At the GGA-PBEsol level, HfSnSe4 (Cmmm, no. 65) shows a unit cell volume of 315.2 Å³, a number of formula units Z of 2 and a volume per atom of 26.27 Å³.